compound	space group	functional	separation of the two highest valence bands in the VBM spin channel [eV]
PuICl$_6$	C2/m	r²SCAN+rVV10	0.00